Calculated properties

Calculations on hole carriers in monoclinic La2Bi4O9 in C2 with HSE06 + spin-orbit coupling yield a peak relaxation-time-normalized power factor at 300 K of 8.7 ×10¹⁰ W/(m K² s), a peak relaxation-time-normalized power factor at 600 K of 14 ×10¹⁰ W/(m K² s) and a peak relaxation-time-normalized power factor at 900 K of 16 ×10¹⁰ W/(m K² s). With DFT (r2SCAN), we obtain for G-type La2Si2O7 a Δa/a0 in percent at a ΔV/V0 of 1% of 0.46, a percent change in lattice parameter b per 1% change in volume of 0.28 and a percentage lattice strain Δc/c at 1% volume dilatation of 0.34. Calculations on cubic InAuSn in F-43m with hybrid DFT (HSE06) yield a calculated band gap of 0.00 eV. Calculations on tetragonal CaAu6Ga in P4/mmm with DFT (r2SCAN) yield a plasma frequency ωp of 4.90 eV, a root-mean-square Fermi velocity of 7.51 ×10⁵ m/s, a product of electrical resistivity ρ and carrier mean free path λ of 17.5 ×10⁻¹⁶ Ω m², a minimum plasma frequency of 3.90 eV, a largest principal value of ωp of 5.33 eV and a product of resistivity and electron mean free path along the most favourable axis of 15.6 ×10⁻¹⁶ Ω m². With r2SCANh, we obtain for CdHg2Zn3S6 in P3m1 a calculated Eg (direct) of 1.256 eV. Calculations on HfB in Cmcm with DFT (r2SCAN) yield a V/N of 12.9 A^3/atom. With DFT (LDA), we obtain for monoclinic At2I in C2 a bulk elastic modulus of 15 GPa. Calculations on tetragonal MoMn2PtN in P4/mmm with DFT (r2SCAN) yield an interband imaginary permittivity ε″ at 0.5 eV of 80, an interband imaginary permittivity ε″ at 0.75 eV of 47, an interband imaginary permittivity ε″ at 1 eV of 28, an interband imaginary permittivity ε″ at 1.25 eV of 23, an interband imaginary permittivity ε″ at 1.5 eV of 22 and an interband imaginary permittivity ε″ at 2 eV of 16. With DFT (r2SCAN), we obtain for orthorhombic MgCd2S3 in Cmc21 an elastic constant C11 of 85.8 GPa, an elastic constant C12 of 50.9 GPa, an elastic constant C13 of 43.8 GPa, an elastic constant C22 of 85.8 GPa, an elastic constant C23 of 44.1 GPa and an elastic constant C33 of 92.8 GPa. Calculations on tetragonal GdNiBi2 in P4/nmm with MGGAC yield a calculated band gap of 0.00 eV. Calculations on rhombohedral In8NAs4Sb3 in R3m with DFT (r2SCAN) yield a unit cell dimension a of 4.346 angstrom, a c-axis lattice parameter of 85.81 angstrom, a calculated density of 5.670 g/cm³ and a nearest-neighbor distance averaged over all atoms of 2.600 angstrom. Calculations on Y2Au5Zn3 in Cmc21 with DFT (r2SCAN) yield a density of states at the Fermi energy including spin-orbit interaction of 0.41 per eV per atom. With r2SCAN+rVV10 with HSE06 band edges, we obtain for LaOF(001) (P4/nmm)/CaSnO3(010) (Pnma) a VBM of LaOF relative to CaSnO3 of 1.03 eV and a CBM of LaOF relative to CaSnO3 of 3.22 eV. With DFT (r2SCAN), we obtain for tetragonal ZnF2 a frequency of the most intense Raman mode of 343 1/cm, a percentage of the total Raman spectral area in the strongest line of 50, an absolute Raman efficiency of the dominant peak of 7.1 ×10⁻⁹ per cm per sr, a Raman efficiency summed over all modes of 14 ×10⁻⁹ per cm per sr and an average electronic contribution to the dielectric constant of 2.42. Calculations on monoclinic Ni(HSeO3)2·4H2O in C2/c with r2SCAN+U+rVV10 yield a mean atoms-in-molecules (AIM) basin volume for Ni of 8.7 Å^3, a mean atoms-in-molecules (AIM) basin volume for H of 1.6 Å^3, a mean atoms-in-molecules (AIM) basin volume for Se of 17.3 Å^3 and a mean atoms-in-molecules (AIM) basin volume for O of 16.7 Å^3. Calculations on rhombohedral Zr2BCl2 in R-3m with r2SCAN+rVV10 yield a 400–700 nm absorption cross section per volume of a sphere in water in the small-particle limit of 17 μm²/μm³ and a 700–1350 nm absorption cross section per volume of a sphere in water in the small-particle limit of 13 μm²/μm³.